[r2SCAN] monoclinic Au6Zn5Sn (No. 10): energy width ΔE of the hyperbolic window = 0.00 eV, interband ε_2 averaged over 800–2500 nm = 57
[r2SCAN+U] orthorhombic Li5CrF8 (No. 65): average partial charge on lithium by Bader partitioning = 0.92 e, average partial charge on chromium by Bader partitioning = 2.01 e, average partial charge on fluorine by Bader partitioning = -0.82 e
[r2SCAN+rVV10 and r2SCAN] tetragonal cadmium diarsenide (No. 98) (remark: signs depend on the cell's orientation): piezoelectric coefficient e14 = -0.20 C/m²
[r2SCAN] Ag2Au4Zn3 (C2/m): stiffness coefficient c44 = 52.6 GPa, stiffness coefficient c55 = 28.5 GPa, stiffness coefficient c66 = 35.5 GPa, stiffness coefficient c15 = 10.3 GPa, stiffness coefficient c25 = 10.7 GPa, stiffness coefficient c35 = -17.4 GPa
[r2SCAN+SOC] Ta2NbRu (Fm-3m), (110) surface, 6.8 Å film: electron work function = 4.6 eV
[PET-OMAD-S (machine-learned potential)] gamma-magnesium hydride, Pbcn starting configuration (remark: without LO-TO splitting): highest phonon wavenumber at q = 0 (without LO–TO splitting) = 1455 cm^-1
[LDA] tetragonal Ba2Au4GaGe3 (No. 115): average DOS within approximately ±0.2 eV of the Fermi level = 0.475 states/eV per atom
[HSE06] β-silicon nitride (No. 176), C-O pair (C_Si–O_N) (remark: the host may rearrange around O_N(-1)): pairing energy (energy cost of separating the pair) for C_Si⁰ + O_N⁻ ⇌ (C_Si-O_N)⁻ = 2.57 eV, pairing energy (energy cost of separating the pair) for C_Si⁻ + O_N⁻ ⇌ (C_Si-O_N)²⁻ = 2.24 eV
[r2SCAN+U] rhombohedral LiMn3(HSeO3)6(SeO3)2 (No. 148): mean force-constant self-term for Li = 37 N/m, mean force-constant self-term for Mn = 337 N/m, mean force-constant self-term for H = 213 N/m, mean force-constant self-term for Se = 536 N/m, mean force-constant self-term for O = 275 N/m
[HSE06] monoclinic Li3Bi2PuSe6 (No. 12): calculated VBM–CBM gap = 2.2 eV
[r2SCAN] monoclinic Na3GaS3(10-2) (No. 14), terminated by Na over Na: mean of the two principal surface stresses (tension positive) = 0.1 N/m
[r2SCAN] In2O3 (Pbcn), +4.5% biaxial strain in the (001) plane: frequency of the lowest Γ-point optical mode (negative values denote imaginary frequencies) = 94.10 cm^-1
[HSE06] hexagonal Sc2CS (No. 194): volume = 15 Å³/atom
[r2SCAN+rVV10] rhombohedral PtBi2Te (No. 166): bare Drude plasma energy = 7.98 eV, lowest unscreened intraband plasma energy over electric-field directions = 7.61 eV, lowest plasmon frequency = 7.30 eV, localized surface plasmon resonance quality factor −ε_1/ε_2 at 633 nm = 1.3, solar energy absorption of an opaque layer = 20 %, luminous transmittance of a 10 nm thick film = 19 %
[r2SCAN+U] rutile manganese difluoride(100) (No. 136), terminated by F over Mn: shift of the outer F atoms toward the vacuum, relative to the slab midplane = -0.01 Å
[PET-MAD-S 1.6 (machine-learned potential)] GaIn4P2As3 (I-4m2): frequency of the lowest Γ-point optical mode (negative values denote imaginary frequencies) = 47.08 cm^-1
[r2SCAN+rVV10 shifted to the HSE06 gap] orthorhombic phosphorus heptabromide (No. 62): calculated absorption edge offset above E_g = 0.06 eV, direct optical absorption onset E_onset at 10 μm⁻¹ = 2.64 eV, linear absorption coefficient (direct transitions, 589 nm) = 0.00 per μm, theoretical maximum power conversion efficiency of a 0.5 μm thick solar cell from direct absorption = 12.7 %
[r2SCAN] orthorhombic LaGaOSe2(110) (No. 29), terminated by LaSe over Ga, from the bulk band edges: surface IP = 5.3 eV
[PBEsol] trigonal HgSnSe (No. 156): bulk modulus = 29 GPa
[r2SCAN] triclinic aluminium vanadate (No. 2): √⟨u_a²⟩ of O at 298 K = 0.085 Å, rms displacement u_rms of O along [010] at T = 298 K = 0.087 Å, u_rms of O along c at 298 K = 0.089 Å
[r2SCAN+rVV10 with HSE06 band edges] WOBr4 (I4): n-type pinning energy below the conduction band minimum = -1.40 eV
[HSE06] YLaO3 (No. 206), random solid solution: calculated VBM–CBM gap = 5.2 eV
[r2SCAN] rhombohedral Zr3NO (No. 148), neutral N-site vacancy, 30 atoms per supercell: mean outward NN displacement Δr around the defect = 0.050 Å, largest displacement of a host atom = 0.073 Å
[r2SCAN+rVV10] tetragonal Cs4Sr3Br10 (No. 139): ab-plane hole mass = 4.8 m0, effective mass of holes in the c direction = 5.1 m0